At the hybrid DFT (HSE06) level, Sr2Nb2O7 (C2/m) shows an avg. distance from Nb to its 4 NNs of 1.862 Å.